First-principles data

Formula; Functional; Remark; Result
matlockite-type BaHCl (001) on top of cubic ZnTe (110), fit 2; r2SCAN+rVV10; -; "work of separation 0.169 J/m²; shortest distance across 3.21 Å; interface dipole -0.0538 eV"
rhombohedral Bi (0001) on top of tetragonal Bi2OS2 (001); r2SCAN+rVV10; this method failed a lab check: work of separation; work of separation 0.36 J/m²
cubic CsF (100) on top of cubic Mg3NF3 (100); r2SCAN+rVV10; -; "work of separation 1.46 J/m²; shortest distance across 1.97 Å; interface dipole -1.58 eV"
monoclinic Nb6C5 (11-1) on top of cubic HfO2 (111); r2SCAN+rVV10; this method failed a lab check: work of separation; work of separation 1.87 J/m²